Calculated properties

Calculations on SnCdCu$_2$Te$_3$Se (space group Cm) with HSE06 + SOC yield a undoped conductivity over relaxation time (best conducting, 300 K) of 7.5e-05 ×10¹⁸ per Ω m s, a undoped conductivity over relaxation time (best conducting, 600 K) of 0.029 ×10¹⁸ per Ω m s, a undoped conductivity over relaxation time (best conducting, 900 K) of 0.28 ×10¹⁸ per Ω m s, a undoped conductivity over relaxation time (second, 300 K) of 5.9e-05 ×10¹⁸ per Ω m s, a undoped conductivity over relaxation time (second, 600 K) of 0.024 ×10¹⁸ per Ω m s and a undoped conductivity over relaxation time (second, 900 K) of 0.23 ×10¹⁸ per Ω m s. Calculations on Al$_3$Mg$_5$CaK$_3$P$_8$ (space group P1) with hybrid DFT (HSE06) yield a calculated band gap of 2.4 eV. Calculations on RbCoF3 (space group Pm-3m) with r²SCAN+U yield a mean Bader charge (Rb) of 0.90 e, a mean Bader charge (Co) of 1.54 e and a mean Bader charge (F) of -0.82 e. Calculations on AlDy (space group Pbcm) with DFT (r2SCAN) yield a mean Bader basin volume (Dy) of 19.9 Å³ and a mean Bader basin volume (Al) of 26.4 Å³. With DFT (r2SCAN), we obtain for Ga$_2$FeHf$_6$(0001) (space group P$\bar{6}$2m) (half a plane of Hf$_3$Fe termination above Hf$_3$Ga$_2$) a work function of 3.4 eV. Calculations on the neutral point defect $\mathrm{N_{As}}$ (site 1 of 2) in In$_4$NAs$_2$Sb (space group R3m) (supercell size: 32 atoms) with BEEF-vdW yield a density of states within about 0.4 eV of the Fermi level of 0.159 states/eV per atom. With DFT (r2SCAN), we obtain for VNi4Ge (space group C2/m) (remark: metallic, and in good metals electrons carry most of the heat) a bulk over shear modulus of 2.93, a longitudinal sound speed of 6.01 km/s, a transverse sound speed of 2.91 km/s, a mean sound speed of 3.27 km/s, a Debye temperature of 434 K and a minimum lattice thermal conductivity of 1.3 W/(m K). Calculations on the (100) surface of ThRuSi3 (space group I4mm) (6.3 Å film) with PET-OMat-S (machine-learned potential) yield a surface energy of 1.4 J/m2. Calculations on C10H7N3O5Zn (space group Cc) with hybrid DFT (HSE06) yield a calculated least direct gap of 4.68 eV and a calculated band gap with spin-orbit coupling of 4.66 eV. With hybrid DFT (HSE06), we obtain for AlBAs$_2$ (space group P$\bar{4}$m2) a calculated smallest direct gap of 1.199 eV. With r²SCAN+rVV10, we obtain for In$_2$Mg$_3$S$_6$ (space group R3) a bulk modulus of 39 GPa. With r²SCAN+U+rVV10, we obtain for Co3MnO8 (space group R-3m) a net moment of 0.0 μB/atom. Calculations on ordered Rb$_{0.5}$K$_{0.5}$O$_2$ (space group C2/m) with DFT (r2SCAN) yield an energy above hull of 1 meV/atom, a cohesive energy of 3.10 eV/atom and a density of 2.87 g/cm³. Calculations on Sn$_2$TlSe$_3$(103) (space group Immm) with r²SCAN+rVV10 yield a work function of 4.4 eV. With DFT (r2SCAN), we obtain for Sr$_3$P$_3$N$_7$ (space group P2/c) (evaluated at temperature T = 600 K) a median free path (heat carriers) of 16 nm, a median speed (heat carriers) of 3.2 km/s and a median lifetime (heat carriers) of 4.9 ps. Calculations on bilayer PbO with r²SCAN+rVV10 (remark: this method failed a lab check: normal stiffness) yield a normal stiffness of 44.7 GPa/nm. Calculations on ordered LiIn$_{0.5}$Ga$_{0.5}$S$_2$ (space group I$\bar{4}$) (under 8 GPa pressure) with DFT (r2SCAN) yield a lowest optical phonon at the zone centre (negative if imaginary) of 87.07 cm⁻¹, a mean electronic relative permittivity of 4.820, a long-wavelength refractive index (mean over directions) of 2.196 and a birefringence (extraordinary less ordinary index) of 0.042. Calculations on Mg2Rh2Zn3 (space group C2/m) with DFT (r2SCAN) yield a nearest neighbours (Rh–Zn) of 2.57 Å, a nearest neighbours (Zn–Zn) of 2.59 Å and a nearest neighbours (Mg–Rh) of 2.72 Å. Calculations on conduction electrons in Zn$_2$MoO$_7$Se (space group P2$_1$) with HSE06 + SOC yield a Seebeck coefficient at 600 K (doping 1e+18 per cm³) of -772 μV/K, a Seebeck coefficient at 600 K (doping 1e+19 per cm³) of -574 μV/K, a Seebeck coefficient at 600 K (doping 1e+20 per cm³) of -377 μV/K and a Seebeck coefficient at 600 K (doping 1e+21 per cm³) of -184 μV/K. Calculations on Al$_3$Au$_7$Ca$_2$ (space group P2/m) with DFT (r2SCAN) yield an elastic constant (C11) of 126 GPa, an elastic constant (C12) of 85.7 GPa, an elastic constant (C13) of 71.9 GPa, an elastic constant (C22) of 192 GPa, an elastic constant (C23) of 78.5 GPa and an elastic constant (C33) of 148 GPa. With SCAN0, we obtain for C6H4BrNO (space group P21/c) (at 2 GPa) a calculated band gap of 5.0 eV. With DFT (r2SCAN), we obtain for KNaSi2O5 (space group P21/c) (at 300 K) a median speed (heat carriers along the worst direction) of 2.0 km/s and a median lifetime (heat carriers along the worst direction) of 5.1 ps. With r²SCAN+rVV10, we obtain for amorphous Sn49In34Mg17 oxide (remark: a learned potential made the glass; this method failed its lab check; its conductivities tend to be low) a Allen-Feldman thermal conductivity at 300 K of 0.779 W/(m K) and a thermal diffusivity at 300 K of 0.316 mm²/s. Calculations on TaW4Mo5 (space group P4/mmm) with DFT (r2SCAN) yield a colour CIELAB (L*) of 79, a colour CIELAB (a*) of 3, a colour CIELAB (b*) of 0.00 and a colour CIELAB (C*) of 3. With DFT (PBEsol), we obtain for Os$_3$Ti$_2$Sc (space group P4/mmm) a shear modulus of 116 GPa and a Young's modulus of 299 GPa. With DFT (r2SCAN), we obtain for LaHfNO2 (space group I212121) a mean electronic relative permittivity of 5.814 and a long-wavelength refractive index (mean over directions) of 2.411. With r²SCAN+U, we obtain for Mn$_3$O$_5$B (space group Pbam) a hole mass (along b) of 6.8 m_e, a hole mass (along a) of 12 m_e and a hole mass (along c) of 26 m_e. With DFT (r2SCAN), we obtain for ZnSrTl$_2$F$_6$ (space group C2/m) a calculated least direct gap of 4.53 eV and a calculated band gap with spin-orbit coupling of 4.32 eV. With MS2, we obtain for VTiB$_2$ (space group Pmc2$_1$) (under 15 GPa pressure) a density of states within about 0.2 eV of the Fermi level of 0.402 states/eV per atom. Calculations on Sc5Rh4Au (space group P4/mmm) with DFT (r2SCAN) yield a states at the Fermi level per eV per atom of its element (Sc 3d) of 0.32, a states at the Fermi level per eV per atom of its element (Rh 4d) of 0.18 and a states at the Fermi level per eV per atom of its element (Au 5d) of 0.096. Calculations on Mg8Ga3Sn3 (space group P-1) with DFT (r2SCAN) yield a states at the Fermi level of 0.37 per eV per atom. With DFT (r2SCAN), we obtain for Al$_{12}$Ir$_6$Ba (space group R$\bar{3}$m) a bulk modulus of 124 GPa.